Calculated properties

r2SCAN predicts that Sc₈P₃Se₄ (C2/m, no. 12) has a wavelength at the reflectance minimum of 610 nm and a reflectance R(λ_dip) of 26 %. LDA+U predicts that MnSb₄Se₇ (C2/m, no. 12) (120° spiral magnetic order) has a maximum local spin moment of 4.438 μ_B. r2SCAN gives Mn₂Ni₉Sb (P4/mmm, no. 123) a magnetization of 1.00 T and a spin polarization at the Fermi level of -25 %. r2SCAN+SOC predicts that AuOF (R3̄, no. 148) has a VB spin splitting of 0.00 meV, a valence-band spin-splitting coefficient α of 0.00 eV Å, an energy separation of the spin-split conduction bands of 0.00 meV and a spin-splitting coefficient α_CB of 0.00 eV Å. r2SCAN predicts that Cs₃AgF₇ (P4/mbm, no. 127) has an ω_p of 0.34 eV, a square root of the mean-square Fermi velocity of 0.52 ×10⁵ m/s, a bulk resistivity × electron mean free path of 269 ×10⁻¹⁶ Ω m², a lowest plasma frequency ω_p of 0.09 eV, a largest principal plasma frequency of 0.41 eV and a resistivity–mean free path product along the best axis of 189 ×10⁻¹⁶ Ω m². Stillinger-Weber (force field) predicts that CdZn₇S₄Se₄ (P3m1, no. 156) has a cell volume per atom of 22 A^3/atom. PBEsol predicts that BaPd₂S₄ (P2₁/m, no. 11) (+1.6% isotropic strain within the (001) plane) has a cell volume per atom of 22 A^3/atom. r2SCAN gives Zn3SnS2F6 (P-3m1) a ratio of bulk modulus to shear modulus of 1.82, a longitudinal sound velocity v_L of 4.16 km s⁻¹, a sound velocity v_T (shear mode) of 2.35 km s⁻¹, a mean acoustic wave velocity of 2.61 km s⁻¹, a Debye temperature T_D of 314 K and a minimum lattice thermal conductivity of 0.81 W m-1 K-1. r2SCAN predicts that Sc₅Mo (Cm, no. 8) has an ω_p of 0.88 eV, a square root of the mean-square Fermi velocity of 1.05 ×10⁵ m/s, a bulk resistivity × electron mean free path of 72.4 ×10⁻¹⁶ Ω m², a lowest plasma frequency ω_p of 0.62 eV, a largest principal plasma frequency of 1.06 eV and a resistivity–mean free path product along the best axis of 53.0 ×10⁻¹⁶ Ω m². r2SCAN+SOC predicts that conduction electrons in K₂Ni₃S₄ (Fddd, no. 70) (remark: The undoped crystal's own electrons and holes change the coefficient by 10 μV/K or more up to 10¹⁹ per cm³ at 900 K, and the second set's often at heavier doping and lower temperature too. Those values hang on the gap, and on giving electrons and holes the same relaxation time. r2SCAN usually makes a gap too narrow. HSE06 gives these bands a gap of 2.20 eV) has a highest power factor normalised by the relaxation time at 300 K of 24 ×10¹⁰ W/(m K² s), a highest power factor normalised by the relaxation time at 600 K of 33 ×10¹⁰ W/(m K² s) and a highest power factor normalised by the relaxation time at 900 K of 34 ×10¹⁰ W/(m K² s). r2SCAN+rVV10 gives C₁₇H₁₆O₂S (P1̄, no. 2) an average atomic basin volume of carbon from Bader analysis of 10.7 Å3, an average atomic basin volume of hydrogen from Bader analysis of 6.5 Å3, an average atomic basin volume of oxygen from Bader analysis of 18.2 Å3 and an average atomic basin volume of sulfur from Bader analysis of 6.9 Å3. G₀W₀@r2SCAN predicts that Zr2As3Se (P4mm) has a G0W0 electron lifetime at 2 eV of 10.7 fs, a mean free path for inelastic scattering of 2 eV electrons at the G0W0 level of 3.6 nm, a mean free path for inelastic scattering of 5 eV electrons at the G0W0 level of 0.8 nm, a G0W0 hole lifetime at 2 eV of 17.4 fs and a G0W0 hole inelastic mean free path at 2 eV of 5.8 nm. r2SCAN+U predicts that Cu₂PdO₄ (I4₁/a, no. 88) (remark: the magnetic order is undecided) has a total magnetic moment per atom of 0.0 μB/atom. WC predicts that Ta₂Rh₂Cu₂Ni₃Pt₃ (R3m, no. 160) (1/1 superlattice) has a density of states N(E) averaged over approximately E_F ± 0.4 eV of 1.016 states/eV per atom. HSE06 predicts that substitutional Y on the Ti site (Y_{Ti}) in a-O₆₆.₆₇Ti₃₃.₃₃ (site-averaged) (remark: this method failed its lab check; a learned potential made the glass) has a (0/-) CTL above the VBM of 1.23 eV and a (0/-) CTL below the CBM of 3.01 eV. r2SCAN with HSE06 band edges gives substitutional N on the P site (N_{P}) in CaIn₂P₂ (P6₃/mmc, no. 194) (defect formation energy minimized over growth conditions) a defect formation energy E^f for a mid-gap Fermi level of 1.40 eV. r2SCAN gives SrTiO (Pmma, no. 51) a cell volume per atom of 17 A^3/atom. HSE06 predicts that SrAgIn (Imm2, no. 44) (under biaxial strain of -2.25% in the (001) plane, other dimensions fixed) has a density of states N(E) averaged over approximately E_F ± 0.2 eV of 0.450 states/eV per atom, a strain energy E_s of 8.809 meV/atom and an average in-plane stress (tensile positive) of -2.311 GPa. r2SCAN gives SrCaFe₂As₂F₂ (P4mm, no. 99) a ratio of bulk modulus to shear modulus of 1.70, a longitudinal sound velocity v_L of 4.91 km s⁻¹, a sound velocity v_T (shear mode) of 2.82 km s⁻¹, a mean acoustic wave velocity of 3.13 km s⁻¹, a Debye temperature T_D of 360 K and a minimum lattice thermal conductivity of 0.87 W m-1 K-1. r2SCAN+rVV10 predicts that NH₄InCl₄ (I4₁/a, no. 88) has a number of electrons in occupied 2p states per N atom of 4.2, a nitrogen 2p band centre (filled states only, valence band top at zero) of -6.90 eV, a number of electrons in occupied 1s states per H atom of 0.4, a hydrogen 1s band centre (filled states only, valence band top at zero) of -6.90 eV, a number of electrons in occupied 5s states per In atom of 0.8 and an indium 5s band centre (filled states only, valence band top at zero) of -5.87 eV. r2SCAN+rVV10 gives CuInZrTe₂Se (Cmcm, no. 63) a 400–700 nm absorption cross section per volume of a sphere in water in the small-particle limit of 11 μm²/μm³ and a 700–1350 nm absorption cross section per volume of a sphere in water in the small-particle limit of 2.5 μm²/μm³. r2SCAN gives Ta₃CoAl₂N (Fd3̄m, no. 227) a V_zz at the N nucleus of -0.32 ×10²¹ V/m², a N quadrupolar asymmetry parameter η_Q of 0.21, a magnitude of C_Q(N) of 0.156 MHz and a max. NQR freq. (N) of 0.125 MHz. r2SCAN predicts that LuB₁₂H₁₂ (C2/c, no. 15) has a calculated smallest direct gap of 1.20 eV. r2SCAN+rVV10 predicts that the (101̄0) face of TaAu₂ (P6/mmm, no. 191) has a surface energy of 2.2 J/m2. DD-r2SCANH gives ordered Mg₀.₄Cd₀.₆Se (I4̄m2, no. 119) (-0.5% isotropic strain within the (001) plane) a calculated band-gap energy of 2.8 eV. r2SCAN predicts that MnP-type PdGe (Pnma, no. 62) has a modulus of rigidity (G) of 52.0 GPa, a tensile modulus of 138 GPa, a transverse contraction ratio of 0.33, a D_calc of 9.21 g/cm³, a hydrostatic bulk modulus of 137 GPa and a universal anisotropy factor A_U of 1.4. HSE06 with r2SCAN's spin-orbit shift predicts that PdS2 on MoSeTe has a calculated energy gap of MoSeTe of 1.592 eV and a calculated energy gap of PdS₂ of 2.214 eV. TASK predicts that the (100) face of Cs₂TeCl₄Br₂ (I4/mmm, no. 139) (thickness t = 11.3 Å) has a surface electron affinity of 3.2 eV. r2SCAN predicts that the (111) face of SrPdSi (P2₁3, no. 198) (terminated by Sr over Pd and, on the other side, terminated by Si over 3 Pd) has a mean E_surf of 1.17 J/m2 and a mean surface stress (f_xx + f_yy)/2 (tension positive) of 0.6 N/m. HSE06 gives Ba₂HfZrN₄ (P4mm, no. 99) a high-frequency relative permittivity of 6.10, an index of refraction of 2.47, a n_max − n_min of 0.048, an electronic zero-frequency reflectivity R(0) of 0.179 and a high-frequency polarizability α_∞ of 21.7 Å³ per formula unit. r2SCAN+U gives Li₂MnV(P₂O₇)₂ (P1, no. 1) a N_V (300 K) of 3.2e+20 cm⁻³, an energy offset ΔE to the next same-spin valence band of 0.16 eV and an E_VBM − E_VBM(opposite spin) of 1.66 eV. r2SCAN predicts that MnAu₅Sb (P4/mmm, no. 123) has a 3d-projected local density of states at the Fermi level per eV per manganese atom of 0.30, a 5d-projected local density of states at the Fermi level per eV per gold atom of 0.11, a 5s-projected local density of states at the Fermi level per eV per antimony atom of 0.056 and a 5p-projected local density of states at the Fermi level per eV per antimony atom of 0.68.